Simulation summary

formula & symmetry & case & functional & remark & result \\
\hline
Zr$_2$TiZn$_3$ & P4/mmm & - & PBEsol+DMFT & - & electronic specific heat coefficient 2.964 mJ/(mol K²) \\
Er$_8$CoGa$_3$ & P6$_3$mc & - & DFT (r2SCAN) & - & ΔE$_{hull}$ 0.0 meV/atom; DOS at E$_F$ 0.05 per eV per atom; γ$_{bare}$ 1.3 mJ/(mol K²); volumetric mass density 9.30 g/cc \\
B$_7$Co$_{78}$Zr$_{15}$ metallic glass & - & - & DFT (r2SCAN) & a learned potential made the glass & lattice vibrational entropy at 300 K 3.57 k_B per atom; zero-point energy per atom 38.3 meV/atom \\
Nb$_2$Ni$_2$Ru & P4/mbm & - & DFT (r2SCAN) & - & ΔE$_{hull}$ 72 meV/atom; atomization energy per atom 5.91 eV atom⁻¹; DOS at E$_F$ 0.62 per eV per atom; γ$_{bare}$ 7.25 mJ/(mol K²); volumetric mass density 9.55 g/cc \\
Rb2SiS3 & C2/m & - & r2SCAN+rVV10 & - & vib. entropy (50 K) 38.4 J/(mol K); vib. entropy (100 K) 90.0 J/(mol K); vib. entropy (200 K) 164.4 J/(mol K); vib. entropy (298 K) 215.4 J/(mol K); vib. entropy (600 K) 313.2 J/(mol K); vib. entropy (1000 K) 388.2 J/(mol K) \\
ZrCo$_4$As$_2$ & P4$_2$/mnm & - & DFT (r2SCAN) & - & ΔE$_{hull}$ 41 meV/atom; atomization energy per atom 4.73 eV atom⁻¹; DOS at E$_F$ 0.39 per eV per atom; γ$_{bare}$ 6.44 mJ/(mol K²); volumetric mass density 8.50 g/cc \\
RhSiTe3 & R-3 & - & r2SCAN+rVV10 & - & C$_v$(50 K) 42.0 J/(mol K); C$_v$(100 K) 80.0 J/(mol K); C$_v$(200 K) 107.5 J/(mol K); C$_v$(298 K) 116.0 J/(mol K); C$_v$(600 K) 122.5 J/(mol K); C$_v$(1000 K) 124.0 J/(mol K) \\
Ti$_4$Ta$_4$W$_3$ & C2/m & - & DFT (r2SCAN) & - & ΔE$_{hull}$ 52 meV/atom; atomization energy per atom 6.78 eV atom⁻¹; DOS at E$_F$ 0.89 per eV per atom; γ$_{bare}$ 23.1 mJ/(mol K²); volumetric mass density 13.05 g/cc; heat of formation with spin-orbit effects included -0.005 eV atom⁻¹ \\
Cu$_3$Te$_8$ & R-3 & - & r2SCAN+rVV10 & - & ΔE$_{hull}$ 64 meV/atom; atomization energy per atom 2.92 eV atom⁻¹; DOS at E$_F$ 0.67 per eV per atom; γ$_{bare}$ 17.5 mJ/(mol K²); volumetric mass density 7.32 g/cc; heat of formation with spin-orbit effects included 0.024 eV atom⁻¹ \\
La$_2$IrSi & P2$_1$/m & - & DFT (r2SCAN) & - & ΔE$_{hull}$ 61 meV/atom; atomization energy per atom 5.75 eV atom⁻¹; DOS at E$_F$ 0.79 per eV per atom; γ$_{bare}$ 7.48 mJ/(mol K²); volumetric mass density 8.14 g/cc; heat of formation with spin-orbit effects included -0.825 eV atom⁻¹ \\
DyPS4 & I41/acd & - & DFT (r2SCAN) & - & vib. entropy (50 K) 19.2 J/(mol K); vib. entropy (100 K) 57.0 J/(mol K); vib. entropy (200 K) 122.4 J/(mol K); vib. entropy (298 K) 170.4 J/(mol K); vib. entropy (600 K) 266.4 J/(mol K); vib. entropy (1000 K) 340.8 J/(mol K) \\
W$_2$Nb$_2$C$_3$ & C2/m & cell parameters taken from Ta$_2$Nb$_2$C$_3$ & PBEsol+DMFT & - & electronic specific heat coefficient 6.881 mJ/(mol K²) \\